Simulation summary

Task: estimate the r2SCAN meta-GGA result for Pd8Cu2Sb in C2/m.
Answer: Vzz(Cu) -0.78 ×10²¹ V/m², asymmetry parameter of the electric field gradient at Cu 0.15, magnitude of the Cu quadrupole coupling constant 4.17 MHz, highest-frequency Cu NQR line 2.09 MHz, Vzz(Sb) -6.50 ×10²¹ V/m² and asymmetry parameter of the electric field gradient at Sb 0.79

Task: estimate the r2SCAN meta-GGA result for Cs3ClF6 in Immm.
Answer: Vzz(Cl) -71.4 ×10²¹ V/m², asymmetry parameter of the electric field gradient at Cl 0.00, magnitude of the Cl quadrupole coupling constant 141 MHz and highest-frequency Cl NQR line 70.5 MHz

Q: What does r2SCAN+rVV10 give for CrHf3Te8 in R-3m?
A: The Vzz(Cr) is -2.00 ×10²¹ V/m², the asymmetry parameter of the electric field gradient at Cr is 0.01, the magnitude of the Cr quadrupole coupling constant is 7.25 MHz, the highest-frequency Cr NQR line is 3.63 MHz, the Vzz(Hf) is -9.82 ×10²¹ V/m² and the asymmetry parameter of the electric field gradient at Hf is 0.37.

Q: What does r2SCAN meta-GGA give for Ba4SrCa2 in R-3m?
A: The Vzz(Sr) is -2.83 ×10²¹ V/m², the asymmetry parameter of the electric field gradient at Sr is 0.00, the magnitude of the Sr quadrupole coupling constant is 20.9 MHz, the highest-frequency Sr NQR line is 3.48 MHz, the Vzz(Ca) is 0.89 ×10²¹ V/m² and the asymmetry parameter of the electric field gradient at Ca is 0.00.

Task: estimate the r2SCAN meta-GGA result for CrTh2N3 in Immm.
Answer: Vzz(Cr) -8.94 ×10²¹ V/m², asymmetry parameter of the electric field gradient at Cr 0.43, magnitude of the Cr quadrupole coupling constant 32.4 MHz, highest-frequency Cr NQR line 16.7 MHz, Vzz(Th) -15.8 ×10²¹ V/m² and asymmetry parameter of the electric field gradient at Th 0.07

Q: What does r2SCAN meta-GGA give for K3MoO4F in Pnma?
A: The Vzz(Mo) is 1.40 ×10²¹ V/m², the asymmetry parameter of the electric field gradient at Mo is 0.10, the magnitude of the Mo quadrupole coupling constant is 0.744 MHz, the highest-frequency Mo NQR line is 0.223 MHz, the Vzz(F) is -1.48 ×10²¹ V/m² and the asymmetry parameter of the electric field gradient at F is 0.00.

Task: estimate the r2SCAN meta-GGA result for L12 NbIr3.
Answer: Vzz(Nb) 0.00 ×10²¹ V/m²

Q: What does r2SCAN meta-GGA give for MgRu3Si2 in P4/mmm?
A: The Vzz(Mg) is 0.73 ×10²¹ V/m², the asymmetry parameter of the electric field gradient at Mg is 0.00, the magnitude of the Mg quadrupole coupling constant is 3.51 MHz, the highest-frequency Mg NQR line is 1.05 MHz, the Vzz(Si) is -0.16 ×10²¹ V/m² and the asymmetry parameter of the electric field gradient at Si is 0.00.

Task: estimate the r2SCAN meta-GGA result for SrZnAl3 in Cmcm.
Answer: Vzz(Sr) 2.23 ×10²¹ V/m², asymmetry parameter of the electric field gradient at Sr 0.05, magnitude of the Sr quadrupole coupling constant 16.4 MHz, highest-frequency Sr NQR line 2.74 MHz, Vzz(Zn) -3.04 ×10²¹ V/m² and asymmetry parameter of the electric field gradient at Zn 0.11

Q: What does r2SCAN meta-GGA give for Ba6SrMg5 in Immm?
A: The Vzz(Sr) is 0.81 ×10²¹ V/m², the asymmetry parameter of the electric field gradient at Sr is 0.83, the magnitude of the Sr quadrupole coupling constant is 5.95 MHz and the highest-frequency Sr NQR line is 0.933 MHz.

Task: estimate the r2SCAN meta-GGA result for NbCo9Al2 in P4/mmm.
Answer: Vzz(Nb) 1.22 ×10²¹ V/m², asymmetry parameter of the electric field gradient at Nb 0.00, magnitude of the Nb quadrupole coupling constant 9.42 MHz, highest-frequency Nb NQR line 1.57 MHz, Vzz(Al) -0.34 ×10²¹ V/m² and asymmetry parameter of the electric field gradient at Al 0.00

Q: What does r2SCAN meta-GGA give for Sr4Zn3Si in Pmm2?
A: The Vzz(Si) is -1.91 ×10²¹ V/m² and the asymmetry parameter of the electric field gradient at Si is 0.17.

Q: What does r2SCAN meta-GGA give for SrNiRh2Ga4 in R-3m?
A: The Vzz(Sr) is 0.17 ×10²¹ V/m², the asymmetry parameter of the electric field gradient at Sr is 0.00, the magnitude of the Sr quadrupole coupling constant is 1.22 MHz and the highest-frequency Sr NQR line is 0.204 MHz.

Task: estimate the r2SCAN+rVV10 result for W(BO3)2 in C2/m.
Answer: Vzz(W) 13.4 ×10²¹ V/m², asymmetry parameter of the electric field gradient at W 0.15, Vzz(B) 2.63 ×10²¹ V/m², asymmetry parameter of the electric field gradient at B 0.04, magnitude of the B quadrupole coupling constant 2.58 MHz and highest-frequency B NQR line 1.29 MHz

Q: What does r2SCAN meta-GGA give for Bi3(TeO6)(BO3) in P6_3?
A: The Vzz(Bi) is -31.4 ×10²¹ V/m², the asymmetry parameter of the electric field gradient at Bi is 0.23, the magnitude of the Bi quadrupole coupling constant is 320 MHz, the highest-frequency Bi NQR line is 53.2 MHz, the Vzz(B) is 3.08 ×10²¹ V/m² and the asymmetry parameter of the electric field gradient at B is 0.00.

Task: estimate the r2SCAN meta-GGA result for KAgPtF6 in P-31c.
Answer: Vzz(F) 21.8 ×10²¹ V/m² and asymmetry parameter of the electric field gradient at F 0.07

Task: estimate the r2SCAN meta-GGA result for V6Mo5Si in Immm.
Answer: Vzz(Si) 0.65 ×10²¹ V/m² and asymmetry parameter of the electric field gradient at Si 0.58

Task: estimate the r2SCAN+U result for KCrMo2O8 in P-3m1.
Answer: Vzz(K) -2.70 ×10²¹ V/m², asymmetry parameter of the electric field gradient at K 0.00, magnitude of the K quadrupole coupling constant 3.93 MHz, highest-frequency K NQR line 1.97 MHz, Vzz(Cr) -0.33 ×10²¹ V/m² and asymmetry parameter of the electric field gradient at Cr 0.18

Q: What does r2SCAN meta-GGA give for Y4CoNi3 in Pmm2?
A: The Vzz(Co) is -2.57 ×10²¹ V/m², the asymmetry parameter of the electric field gradient at Co is 0.50, the magnitude of the Co quadrupole coupling constant is 26.1 MHz and the highest-frequency Co NQR line is 5.44 MHz.

Q: What does r2SCAN meta-GGA give for Rb2KHfOF5 in I4mm?
A: The Vzz(O) is -4.88 ×10²¹ V/m², the asymmetry parameter of the electric field gradient at O is 0.00, the magnitude of the O quadrupole coupling constant is 3.02 MHz and the highest-frequency O NQR line is 0.905 MHz.

Q: What does r2SCAN meta-GGA give for La8AgGa2 in C2/m?
A: The Vzz(Ag) is 3.44 ×10²¹ V/m², the asymmetry parameter of the electric field gradient at Ag is 0.65, the Vzz(Ga) is -2.11 ×10²¹ V/m², the asymmetry parameter of the electric field gradient at Ga is 0.64, the magnitude of the Ga quadrupole coupling constant is 8.74 MHz and the highest-frequency Ga NQR line is 4.66 MHz.

Task: estimate the r2SCAN+U+rVV10 result for C2H12Fe2N2O10P2 in P2_1/c.
Answer: Vzz(N) 2.84 ×10²¹ V/m², asymmetry parameter of the electric field gradient at N 0.37, magnitude of the N quadrupole coupling constant 1.40 MHz, highest-frequency N NQR line 1.18 MHz, Vzz(Fe) 4.41 ×10²¹ V/m² and asymmetry parameter of the electric field gradient at Fe 0.48

Q: What does r2SCAN meta-GGA give for LaBi3V4O16 in C222?
A: The Vzz(La) is -1.89 ×10²¹ V/m², the asymmetry parameter of the electric field gradient at La is 0.27, the magnitude of the La quadrupole coupling constant is 9.43 MHz and the highest-frequency La NQR line is 2.01 MHz.

Q: What does r2SCAN meta-GGA give for Sc2Rh5CuSi2 in P4/mbm?
A: The Vzz(Sc) is -2.32 ×10²¹ V/m², the asymmetry parameter of the electric field gradient at Sc is 0.04, the magnitude of the Sc quadrupole coupling constant is 12.3 MHz, the highest-frequency Sc NQR line is 2.64 MHz, the Vzz(Cu) is 1.27 ×10²¹ V/m² and the asymmetry parameter of the electric field gradient at Cu is 0.00.

Q: What does r2SCAN meta-GGA give for Li2ScInO4 in P2/m?
A: The Vzz(Sc) is -1.32 ×10²¹ V/m², the asymmetry parameter of the electric field gradient at Sc is 0.75, the magnitude of the Sc quadrupole coupling constant is 7.04 MHz, the highest-frequency Sc NQR line is 1.42 MHz, the Vzz(In) is 3.96 ×10²¹ V/m² and the asymmetry parameter of the electric field gradient at In is 0.06.

Q: What does r2SCAN meta-GGA give for Fr2ZnGe in Cmcm?
A: The Vzz(Fr) is -11.7 ×10²¹ V/m², the asymmetry parameter of the electric field gradient at Fr is 0.22, the Vzz(Zn) is -13.8 ×10²¹ V/m², the asymmetry parameter of the electric field gradient at Zn is 0.35, the magnitude of the Zn quadrupole coupling constant is 40.8 MHz and the highest-frequency Zn NQR line is 12.0 MHz.

Q: What does r2SCAN+U give for Sc6PuO12 in R-3?
A: The Vzz(Sc) is -4.20 ×10²¹ V/m², the asymmetry parameter of the electric field gradient at Sc is 0.50, the magnitude of the Sc quadrupole coupling constant is 22.3 MHz and the highest-frequency Sc NQR line is 4.66 MHz.

Q: What does r2SCAN meta-GGA give for Fr2CuF6 in I4/mmm?
A: The Vzz(Fr) is -0.65 ×10²¹ V/m², the asymmetry parameter of the electric field gradient at Fr is 0.00, the Vzz(Cu) is 14.5 ×10²¹ V/m², the asymmetry parameter of the electric field gradient at Cu is 0.00, the magnitude of the Cu quadrupole coupling constant is 76.9 MHz and the highest-frequency Cu NQR line is 38.4 MHz.

Task: estimate the r2SCAN meta-GGA result for Mg8Ni2Ir in C2/m.
Answer: Vzz(Ni) 0.69 ×10²¹ V/m², magnitude of the Ni quadrupole coupling constant 2.72 MHz and highest-frequency Ni NQR line 1.36 MHz

Q: What does r2SCAN meta-GGA give for La2Pd3Sb in P63/mmc?
A: The Vzz(La) is -0.96 ×10²¹ V/m², the asymmetry parameter of the electric field gradient at La is 0.00, the magnitude of the La quadrupole coupling constant is 4.78 MHz, the highest-frequency La NQR line is 1.03 MHz, the Vzz(Sb) is -5.00 ×10²¹ V/m² and the asymmetry parameter of the electric field gradient at Sb is 0.00.

Task: estimate the r2SCAN meta-GGA result for EuHfS3 in Pnma.
Answer: Vzz(Eu) -7.44 ×10²¹ V/m², asymmetry parameter of the electric field gradient at Eu 0.28, magnitude of the Eu quadrupole coupling constant 163 MHz, highest-frequency Eu NQR line 48.0 MHz, Vzz(Hf) 5.80 ×10²¹ V/m² and asymmetry parameter of the electric field gradient at Hf 0.61

Task: estimate the r2SCAN+rVV10 result for Y3SeBr4Cl3 in P3m1.
Answer: Vzz(Y) 2.39 ×10²¹ V/m², asymmetry parameter of the electric field gradient at Y 0.17, Vzz(Se) 0.89 ×10²¹ V/m², asymmetry parameter of the electric field gradient at Se 0.00, Vzz(Cl) -5.18 ×10²¹ V/m² and asymmetry parameter of the electric field gradient at Cl 0.51